DFT results

1. Ni3Co2 (C2/c): r²SCAN average Ni-site bond length (12 nearest neighbors) 2.465 Å